First-principles data

RhPt₂Au [R-3m] by r2SCAN meta-GGA => unit cell volume (hexagonal axes) 186.8 Å³, number of atoms in the cell 12
wurtzite CdSe [P63mc] by GGA-PBEsol => unit cell volume (Z = 2) 113.0 Å³
KCu4Se3 [P4/mmm] by r2SCAN meta-GGA => unit-cell volume 155.4 Å³, number of formula units Z 1, volume per atom 19.42 Å³
DyPtBi [F-43m] by MACE-MPA-0 (machine-learned potential) => unit cell volume 303.6 Å³, number of atoms in the cell 12
TiAlPt10P2 [I4/mmm] by r2SCAN meta-GGA => cell volume (Z = 2) 422.8 Å³
MgCuN [P4₂/mmc] by r2SCAN meta-GGA => cell volume 73.57 Å³, number of formula units Z 2
VTe₂ [P-3m1] by rVV10 => cell volume (3 atoms) 79.73 Å³
NiZnGa [Pmmm] by SevenNet-0 (machine-learned potential) => conventional cell volume (Z = 1) 45.57 Å³
HfPtSi [F-43m] by r2SCAN meta-GGA => cell volume V 222.8 Å³, number of formula units Z 4, volume per atom 18.57 Å³
SrPtIn [P2₁3] by r2SCAN meta-GGA => volume of the unit cell (Z = 4) 347.8 Å³, volume per atom 28.99 Å³
SnSi3O8 [P-4m2] by SevenNet-0 (machine-learned potential) => unit cell volume (12 atoms) 237.9 Å³, volume per atom 19.83 Å³
LuAlLa₆O₂ [Pmma] by GGA-PBEsol => unit cell volume 506.5 Å³, number of atoms in the cell 20, volume per atom 25.32 Å³
Sn₄S₃Se₅ [Cm] by DFT-LDA => conventional cell volume 564.7 Å³, number of formula units Z 2, volume per atom 23.53 Å³
ordered Sr₀.₂Ca₀.₈S [C2/m] by PET-MAD-S 1.6+D3(BJ) (machine-learned potential) => cell volume 473.2 Å³, number of atoms in the cell 20
GeSe2 [Pa-3] by CHGNet 0.3.0 (machine-learned potential) => unit-cell volume (Z = 4) 279.7 Å³, volume per atom 23.31 Å³
Na2SnTe2 [Pnma] by r2SCAN+rVV10 => unit-cell volume 655.2 Å³, number of atoms in the cell 20
Ti₅Ni₆Al [Immm] by GGA-PBEsol => unit cell volume 307.3 Å³, number of formula units Z 2
A15 Mo₃Al by mBEEF => unit cell volume (8 atoms) 118.9 Å³
Li3Ag4Fe2Cr3O16 [Cm] by r2SCAN+U => volume of the conventional unit cell 647.9 Å³, number of atoms in the cell 56, volume per atom 11.57 Å³
Hf₂Fe₂In [P4/mbm] by GGA-PBE => unit cell volume (10 atoms) 174.2 Å³
V₃Te₂ [I4/mmm] by r2SCAN+D3(BJ) => cell volume V 189.2 Å³, number of atoms in the cell 10, volume per atom 18.92 Å³
MnCoS [F-43m] by GGA-PBE => volume of the conventional unit cell 161.5 Å³, number of formula units Z 4
HfSe₂ [Pnma] by r2SCAN meta-GGA => volume of the conventional unit cell (12 atoms) 251.5 Å³
CaNbO₄ [P2₁/c] by HSEsol => volume of the unit cell 286.1 Å³, number of atoms in the cell 24